At the r2SCAN+rVV10 level, Ba8AgAs5 (space group I-4) shows a total spin moment per formula unit of 0.00 μB.
According to DFT (r2SCAN), Y4InN5 (space group C2/m) has a total spin moment per formula unit of 0.00 μB.